First-principles data

ordered CdTe0.75Se0.25 (Pmm2)
functional: HSE06
calculated bandgap: 1.39 eV

double perovskite TiMgNd2O6
functional: r²SCAN
ε∞: 4.67
ionic dielectric constant: 19.3
RI: 2.16
double refraction: 0.046
reflectance in the transparent region below the gap: 0.135
electronic polarizability: 15.7 Å³ per formula unit

Ba3Al2As4 (Pnma), (011) surface, ending in Ba over As
functional: r²SCAN+rVV10
directionally averaged tensile surface stress: 0.9 N/m

ordered YCu2Ga1.5Al0.5 (P-4m2)
functional: r²SCAN
4d-projected electron count per Y site in the occupied bands: 2.1
occupied Y 4d band centre relative to EF: -2.27 eV
3d-projected electron count per Cu site in the occupied bands: 9.7
occupied Cu 3d band centre relative to EF: -3.44 eV
4s-projected electron count per Ga site in the occupied bands: 1.2
occupied Ga 4s band centre relative to EF: -6.72 eV

alpha-Sb2Te3, hole-type charge carriers
functional: HSE06 + spin-orbit coupling
S at carrier concentration 1e+19 cm⁻³ and T = 300 K: 158 μV/K
S at carrier concentration 1e+20 cm⁻³ and T = 300 K: 110 μV/K
S at carrier concentration 1e+21 cm⁻³ and T = 300 K: 25 μV/K

ZnNa2GeO4 (Pc), neutral oxygen interstitial, 32-atom host supercell, chemical potentials taken from the elemental phases
functional: rMS-RPBEl
remark: doubtful: it includes the strain energy of another functional's geometry
formation energy E_f: 1.83 eV

hafnium molybdenum germanide (HfMoGe) (Pnma)
functional: r²SCAN
Δω = ω(compressed) − ω0 of the highest Raman-active mode at 1% linear compression: 15.5 cm-1

Ca2AgY (P4mm), on the lattice of Ca2MgY
functional: r²SCAN
mean density of states in a window of roughly ±0.2 eV centred on EF: 1.058 states/eV per atom
average vF: 2.817 10⁵ m/s
orientationally averaged unscreened plasma frequency: 3.236 eV
Drude plasma frequency for light polarized in the basal plane: 2.965 eV
Drude ħω_p (c-axis component): 3.721 eV
(ρλ)_avg over directions: 17.75 10⁻¹⁶ Ω m²

HfO2(001) (baddeleyite structure)/Rh(001) interface
functional: r²SCAN+rVV10 with HSE06 band edges
φBn: 2.22 eV

wolframite InTaO4 (P2/c)
functional: LDA
calculated smallest valence-to-conduction band gap at the same k-point: 3.739 eV

intermetallic Ti2Mo2Rh (I4/mmm)
functional: r²SCAN
mean Bader atomic volume of titanium: 9.9 Å3
mean Bader atomic volume of molybdenum: 17.8 Å3
mean Bader atomic volume of rhodium: 20.9 Å3

YRh5In4 (P4/mmm)
functional: r²SCAN
5p-projected electron count per In site in the occupied bands: 2.0
occupied In 5p band centre relative to EF: -4.04 eV